DFT results

formula & symmetry & method & direct optical absorption coefficient α at λ = 589 nm [per μm] & maximum theoretical PV efficiency for a 0.5-micrometer-thick absorber (direct absorption only) [%] \\
\hline
In$_{3}$GaP$_{4}$ & P-43m & r²SCAN shifted to the HSE06 gap & 4.1 & 28.6 \\
Bi$_{5}$CuS$_{8}$ & F-43m & r²SCAN shifted to the HSE06 gap + SOC & 33 & 26.0 \\
Cs$_{2}$Pb$_{2}$O$_{3}$ & I2$_{1}$3 & r²SCAN+rVV10 shifted to the HSE06 gap & 0.00 & 12.6 \\
Cu$_{2}$ZnO$_{4}$ & Fd-3m & r²SCAN shifted to the HSE06 gap & 0.00 & 10.4 \\
HfVRhAl & F-43m & r²SCAN shifted to the HSE06 gap & 9.6 & 26.6 \\